Simulation summary

Formula & Symmetry & Functional & Cell volume V (20 atoms) [Å³] \\
\hline
InAl$_{2}$GaBAs$_{5}$ & Cm & DFT-r2SCAN & 435.7 \\